Task: estimate the r2SCAN result for Nb2Te2S in P21/m.
Answer: 4d orbital population per Nb atom (occupied states) 4.3, EF-referenced center of mass of the occupied Nb 4d partial DOS -2.57 eV, 5s orbital population per Te atom (occupied states) 1.7, EF-referenced center of mass of the occupied Te 5s partial DOS -11.71 eV, 5p orbital population per Te atom (occupied states) 4.2 and EF-referenced center of mass of the occupied Te 5p partial DOS -3.41 eV

Q: What does r2SCAN give for Ni5Al3 in Cmmm (remark: metallic, and in good metals electrons carry most of the heat)?
A: The κe (Wiedemann–Franz, 300 K) is 59 W/(m K), the B/G is 2.19, the longitudinal speed of sound is 6.64 km/s, the speed of sound (transverse waves) is 3.54 km/s, the average elastic wave velocity vm is 3.95 km/s, the θD is 524 K and the minimum phonon thermal conductivity is 1.5 W/(m K).

Q: What does r2SCAN+rVV10 give for MoS2 in P63/mmc?
A: The formation energy relative to the convex hull is 24 meV atom⁻¹, the E_coh is 5.02 eV atom⁻¹ and the density is 4.50 g/cm3.
When it is measured, the cohesive energy is 5.13 eV per atom (heats of formation) and the density is 5060 kg/m³ (hexagonal, 298 K).

Q: What does PET-OMat-S (machine-learned potential) give for Cs2N3Br in P4/mbm?
A: The lowest zone-center optical phonon frequency (negative if imaginary) is 35.17 1/cm.

Task: estimate the r2SCAN result for Rh2CrGa in I4/mmm.
Answer: CIELAB lightness 82, a* -2, colour coordinate b* 7 and CIELAB chroma C* 7

Task: estimate the r2SCAN result for PtFe2 in I4/mmm.
Answer: atomic volume 13.2 Å³/atom

Q: What does r2SCAN give for Bi3Ti2Zr3 in P63/mcm?
A: The N(EF) is 0.87 per eV per atom.

Task: estimate the r2SCAN result for MgY2Ge2 in P4/mbm.
Answer: intrinsic resistivity at 300 K 33.0 uOhm cm

Q: What does HSE12s give for L12 Mn3Ge (remark: doubtful; without LO-TO splitting)?
A: The ω_max(Γ) is 219 1/cm.

Q: What does r2SCAN give for the (11-20) facet of PdMgLa in P-62m (outermost layer Mg, subsurface 2 La)?
A: The workfunction is 2.79 eV.

Task: estimate the r2SCAN+rVV10 result for AuSb2H4F16 in P-1.
Answer: average on-site force constant of Au 227 N/m, average on-site force constant of Sb 803 N/m, average on-site force constant of H 188 N/m and average on-site force constant of F 188 N/m

Q: What does r2SCAN+rVV10 give for the LaSn3 (111)/MgGeP2 (100) interface (remark: this method failed a lab check: work of separation)?
A: The work of separation (WoS) is 1.10 J m-2.

Q: What does r2SCAN give for CoHf3Si3 in C2/m?
A: The magnetic moment is 0.00 μB/atom.

Q: What does SevenNet-0 (machine-learned potential) give for ZnPbSbF in P4/nmm (remark: without LO-TO splitting)?
A: The ω_max(Γ) is 178 1/cm.

Q: What does HSE06 give for N on Te's site in ZnBe3Te4 in P-43m?
A: The (0/-) defect level above the top of the valence band is 0.12 eV and the (0/-) defect level below the bottom of the conduction band is 2.59 eV.

Task: estimate the r2SCAN result for Cs2U3HfO12 in R-3m.
Answer: electron effective mass 20.00 m₀